First-principles data

Ti4AuC3 in P63/mmc, No. 194 was studied in r2SCAN, where its distance to the convex hull equals 4 meV/atom, its cohesive energy (E_coh) equals 6.51 eV per atom, its DOS at EF equals 0.42 per eV per atom, its bare linear specific-heat coefficient γb equals 8.00 mJ/(mol K²), its crystallographic density Dx equals 7.32 g/cm3 and its formation energy per atom including spin-orbit coupling equals -0.895 eV per atom.